Formula; Space group; Method; Result
CdZnPbSe4; I-4; DFT (PBEsol); unit cell volume (Z = 2) 379.1 Å³
ScYO₃; P6₃cm, hexagonal; r2SCAN meta-GGA; "volume of the conventional unit cell (Z = 6) 401.1 Å³; volume per atom 13.37 Å³"
D022 Ni₃V; -; PBE0; "cell volume V 85.92 Å³; number of formula units Z 2"
GaCu₃Ca₂; P6₃/mmc, hexagonal; r2SCAN meta-GGA; "volume of the unit cell (12 atoms) 212.2 Å³; volume per atom 17.68 Å³"